We ran r²SCAN+rVV10 on SnRb2P2 (space group Ibam, No. 72) and found that its mean Bader charge (Rb) is 0.78 e, its mean Bader charge (Sn) is 0.92 e and its mean Bader charge (P) is -1.24 e.
We ran r²SCAN+rVV10 on cubic AlAs(110) on a tetragonal InGaAs2(100) [zincblende (110)] substrate, lattice match 3 (remark: this method missed its lab check) and found that its valence offset (film less substrate) is -0.71 eV and its conduction offset (film less substrate) is 0.73 eV.
We ran r²SCAN on Ac2CsF7 (space group Cmmm, No. 65) (remark: doubtful) and found that its hole mass (harmonic mean over directions) is 1.750 m_e.
We ran GGA-PBEsol on Pd3TeSe5 (space group R3, No. 146) and found that its density of states within about 0.2 eV of the Fermi level is 0.442 states/eV per atom.
We ran MS2 on RuFeSr2O6 (space group Fm-3m, No. 225) and found that its density of states within about 0.4 eV of the Fermi level is 0.267 states/eV per atom, its spin polarisation near the Fermi level is 47.06 %, its largest spin moment on one atom is 3.920 μB and its energy of mixing from SrFeO3 and SrRuO3 in the Pm-3m structure is -2.580 meV/atom.
When Nd2S3O12 (space group C2/c, No. 15) is calculated with r²SCAN, the mean on site force constant (Nd) is 206 N/m, the mean on site force constant (S) is 1254 N/m and the mean on site force constant (O) is 369 N/m.
We ran r²SCAN on Cu2AsSe2S (space group Cmc2_1, No. 36) and found that its absorption of a small sphere in water (400 to 700 nm) is 9.8 μm²/μm³ and its absorption of a small sphere in water (700 to 1350 nm) is 8.1 μm²/μm³.
When Al2Fe3Ge (space group P6_3/mmc, No. 194) is calculated with r²SCAN, the largest spin moment within a sphere is 2.31 μB and the best other order less best altermagnet is -291 meV per magnetic atom.
When W3O5 (space group P-3m1, No. 164) is calculated with r²SCAN, the calculated least direct gap is 0.11 eV.
We ran r²SCAN+rVV10 on AgLi3At4 (space group I-42m, No. 121) and found that its mean Bader charge (Li) is 0.89 e, its mean Bader charge (Ag) is 0.25 e and its mean Bader charge (At) is -0.73 e.
We ran r²SCAN+rVV10 with HSE06 band edges on Tm on Cu's site in Cu3Ga3Te4Se2 (space group C2) (site 4c at 0.04 0 0.29) (remark: further charges may be stable) and found that its zero phonon line (electron capture at charge +1) is 0.67 eV, its relaxation energy (electron capture at charge +1) is 0.44 eV, its mean phonon energy (electron capture at charge +1) is 13 meV, its lower bound on the Huang Rhys factor (electron capture at charge +1) is 33.8 and its classical barrier to nonradiative capture (electron capture at charge +1) is 0.03 eV.
We ran r²SCAN on Li6H4O (space group Cmcm, No. 63) and found that its electrons per atom (filled shells, O 2p) is 5.5, its band centre from the valence band top (filled shells, O 2p) is -1.32 eV, its electrons per atom (filled shells, H 1s) is 1.6 and its band centre from the valence band top (filled shells, H 1s) is -2.04 eV.
When Y2ZnGe3 (space group P-6m2) is calculated with GGA-PBEsol, the lowest optical phonon at the zone centre (negative if imaginary) is 41.92 cm⁻¹.
We ran r²SCAN+rVV10 on BiSbTe2 (space group P3m1, No. 156) and found that its states at the Fermi level per eV per atom of its element (Bi 6s) is 0.001, its states at the Fermi level per eV per atom of its element (Bi 6p) is 0.005, its states at the Fermi level per eV per atom of its element (Sb 5s) is 0.001, its states at the Fermi level per eV per atom of its element (Sb 5p) is 0.010, its states at the Fermi level per eV per atom of its element (Te 5s) is 0.001 and its states at the Fermi level per eV per atom of its element (Te 5p) is 0.003.
When Sc4AsP2Se (space group P4/mmm) is calculated with GGA-PBEsol, the volume is 18.8 Å³ per atom.
We ran HSE on P_Si-Al_Si in zircon (ZrSiO4) (remark: some electrons of P_Si(-3) may be the host's own) and found that its binding energy (positive if they attract) (Fermi level at the host's own trapped electron's level) is -0.46 eV.
We ran r²SCAN+rVV10 with HSE06 band edges on the point defect N_O in α-V2O5 (site 4e at 0.25 0.57 1.0, in the growth that favours it most) and found that its formation energy with Fermi level at valence band top (charge +3) is -1.60 eV and its formation energy with Fermi level at valence band top (charge +2) is 0.15 eV.
We ran r²SCAN on Ru2VTa (space group Fm-3m, No. 225) and found that its calculated band gap is 0.00 eV.
We ran r²SCAN on Ca3SiO4Br2 (space group P-1, No. 2) and found that its elastic constant (C45) is 0.0 GPa, its elastic constant (C46) is -3.3 GPa and its elastic constant (C56) is 0.2 GPa.
We ran r²SCAN+rVV10 on Ga2BiSe4 (space group P4/nnc, No. 126) and found that its bulk modulus is 26 GPa.
We ran r²SCAN+rVV10 on C10H12N2NiO6S2 (space group P-1, No. 2) and found that its quadrupole coupling size (Ni) is 22.7 MHz, its highest NQR line (Ni) is 11.4 MHz, its field gradient Vzz (S) is -20.2 ×10²¹ V/m², its field gradient's asymmetry (S) is 0.11, its quadrupole coupling size (S) is 33.9 MHz and its highest NQR line (S) is 17.0 MHz.
We ran r²SCAN + spin-orbit coupling on K3MgBr5 (space group I4/mcm) and found that its valence spin splitting is 0.00 meV, its valence spin splitting coefficient α is 0.00 eV Å, its conduction spin splitting is 0.00 meV and its conduction spin splitting coefficient α is 0.00 eV Å.
We ran r²SCAN on Pt2Rh (space group I4/mmm, No. 139) and found that its shear modulus is 96.4 GPa, its Young's modulus is 256 GPa, its Poisson ratio is 0.33, its density is 18.3 g/cm³, its hydrostatic bulk modulus is 251 GPa and its universal anisotropy index is 0.44.
When VMgRbBr6 (space group C2, No. 5) is calculated with r²SCAN+U+rVV10, the nearest neighbours (V–Br) is 2.54 Å, the nearest neighbours (Mg–Br) is 2.65 Å and the nearest neighbours (Rb–Br) is 3.37 Å.
When Ti2Ra3S7 (space group I4/mmm, No. 139) is calculated with r²SCAN+rVV10, the mean Bader charge (Ra) is 1.54 e, the mean Bader charge (Ti) is 1.88 e and the mean Bader charge (S) is -1.20 e.
We ran r²SCAN + spin-orbit coupling on electrons as charge carriers in Ta4Ca3O12F2 (space group R-3m, No. 166) and found that its Seebeck coefficient at 600 K (doping 1e+18 per cm³) is -686 μV/K, its Seebeck coefficient at 600 K (doping 1e+19 per cm³) is -489 μV/K, its Seebeck coefficient at 600 K (doping 1e+20 per cm³) is -297 μV/K and its Seebeck coefficient at 600 K (doping 1e+21 per cm³) is -125 μV/K.
When the (111) surface of Ni2HfGa (space group Fm-3m) (no spin) is calculated with r²SCAN, the surface energy is 2.09 J/m².
We ran r²SCAN on U2MgCa3N6 (space group C2/m, No. 12) and found that its hole mass (along b) is 27 m_e.
We ran r²SCAN on a neutral Pd vacancy in Y2Pd2In (space group P4/mbm) (Pd-rich) and found that its unrelaxed formation energy is 1.69 eV and its change of net moment is 0.0 μB.
We ran r²SCAN+rVV10 shifted to the HSE06 gap on HfTeS4 (space group P2/m, No. 10) and found that its onset of direct absorption at 10 per μm is 2.05 eV and its efficiency of an ideal solar cell 0.5 μm thick by direct absorption is 26.2 %.
We ran rVV10 on a 2D form of Al2S2Se (space group C2/m, No. 12) (1 layer) (remark: doubtful) and found that its surface ionization energy is 5.85 eV.
We ran r²SCAN+rVV10 on amorphous In2O3-SnO2 (41.3 mol% SnO2, balance In2O3) (remark: a learned potential made the glass; this method failed its lab check; its conductivities tend to be low) and found that its Allen-Feldman thermal conductivity (600 K) is 0.876 W/(m K).